Simulation summary

GGA-PBEsol gives beta-Li<sub>3</sub>N (P6<sub>3</sub>/mmc) a unit cell volume (8 atoms) of 67.41 Å³.
r²SCAN predicts that K2Zn5As4 (Cmcm) has a unit cell volume (44 atoms) of 944.7 Å³ and a volume per atom of 21.47 Å³.
MACE-MPA-0 (machine-learned potential) predicts that NbRuSr<sub>2</sub>O<sub>6</sub> (C2/m) has a unit cell volume of 261.3 Å³, a number of atoms in the cell of 20 and a volume per atom of 13.07 Å³.
r²SCAN gives ScCaS<sub>2</sub> (P6<sub>3</sub>/mmc) a unit cell volume (Z = 2) of 160.6 Å³.
r²SCAN gives Tl<sub>5</sub>Ti<sub>12</sub>C<sub>8</sub> (R3m) a unit cell volume (hexagonal axes) of 1052 Å³ and a number of atoms in the cell of 75.
MACE-MPA-0 (machine-learned potential) gives In<sub>2</sub>CuLiSe<sub>4</sub> (I-42m) a unit cell volume (16 atoms) of 416.7 Å³.
PET-OMat-S (machine-learned potential) predicts that AgNaVF6 (F-43m) has a unit cell volume (36 atoms) of 625.7 Å³ and a volume per atom of 17.38 Å³.
SevenNet-0 (machine-learned potential) gives AlTi<sub>2</sub>O (P6<sub>3</sub>/mmc) a unit cell volume of 104.6 Å³, a number of atoms in the cell of 8 and a volume per atom of 13.08 Å³.
RPBE predicts that 4H-SiC has a unit cell volume of 85.06 Å³, a number of atoms in the cell of 8 and a volume per atom of 10.63 Å³.
GGA-PBEsol predicts that GaInNSb (P3m1) has a unit cell volume (4 atoms) of 85.68 Å³ and a volume per atom of 21.42 Å³.
GGA-PBE predicts that bixbyite-type Tl<sub>2</sub>O<sub>3</sub> has a unit cell volume (80 atoms) of 1249 Å³.
r²SCAN+rVV10 gives HgLiPO4 (P-421m) a unit cell volume of 168.8 Å³ and a number of formula units Z of 2.
r²SCAN+rVV10 gives Pb<sub>2</sub>CaSrTeS<sub>3</sub> (Pm) a unit cell volume of 224.9 Å³, a number of formula units Z of 1 and a volume per atom of 28.11 Å³.
GGA-PBEsol gives CaAg2Se2 (I4/mmm) a unit cell volume of 214.6 Å³, a number of formula units Z of 2 and a volume per atom of 21.46 Å³.
r²SCAN predicts that CeAu2In (Fm-3m) has a unit cell volume (16 atoms) of 360.8 Å³.
LDA gives Co<sub>2</sub>ZnGe (Fm-3m) a unit cell volume of 176.1 Å³ and a number of formula units Z of 4.
GGA-PBEsol predicts that PdNi (P-6m2) has a unit cell volume (Z = 1) of 25.59 Å³.
GGA-PBE predicts that Ga<sub>2</sub>AsSb (Pmc2<sub>1</sub>) has a unit cell volume of 214.3 Å³ and a number of formula units Z of 2.
GFN1-xTB (tight binding) gives Si<sub>4</sub>CGe<sub>3</sub> (Amm2) a unit cell volume (Z = 2) of 315.0 Å³ and a volume per atom of 19.69 Å³.
PET-OMAD-S (machine-learned potential) predicts that K2SrTa2O7 (I4/mmm) has a unit cell volume (Z = 2) of 342.6 Å³ and a volume per atom of 14.28 Å³.
TPSS gives InAl3O6 (C2/m) a unit cell volume of 218.7 Å³, a number of atoms in the cell of 20 and a volume per atom of 10.93 Å³.
r²SCAN predicts that Al2Se3 (Cc) has a unit cell volume (Z = 4) of 506.0 Å³.
r²SCAN gives Rh<sub>2</sub>Nb<sub>2</sub>B<sub>3</sub> (C2/m) a unit cell volume of 319.5 Å³ and a number of atoms in the cell of 28.
r²SCAN gives BaVS3 (Pnma) a unit cell volume of 474.6 Å³ and a number of atoms in the cell of 20.
HSE06 predicts that Ga<sub>2</sub>InBN<sub>4</sub> (Pm) has a unit cell volume of 86.45 Å³ and a number of formula units Z of 1.
r²SCAN gives calcite-type ZnCO<sub>3</sub> a unit cell volume (hexagonal axes, 30 atoms) of 280.2 Å³.
r²SCAN gives KRhSe2 (P-3m1) a unit cell volume of 92.37 Å³ and a number of formula units Z of 1.
r²SCAN+rVV10 predicts that La<sub>3</sub>PbSe<sub>3</sub> (C2) has a unit cell volume (Z = 4) of 792.7 Å³.
SevenNet-0 (machine-learned potential) predicts that ZrSi<sub>5</sub>C<sub>6</sub> (P3m1) has a unit cell volume (Z = 1) of 136.6 Å³.
r²SCAN predicts that Ga<sub>2</sub>FeLa<sub>8</sub> (C2/m) has a unit cell volume of 663.7 Å³, a number of atoms in the cell of 22 and a volume per atom of 30.17 Å³.
r²SCAN gives Ru2TiSi (Fm-3m) a unit cell volume (Z = 4) of 211.7 Å³.
MACE-MPA-0 (machine-learned potential) predicts that Cu<sub>5</sub>Mn (Amm2) (remark: not the ground state) has a unit cell volume of 149.2 Å³ and a number of formula units Z of 2.